{"formula": "Pd2Au3In3", "sg": "P-62m", "xc": "HSE06", "bulk modulus B_0 [GPa]": 117}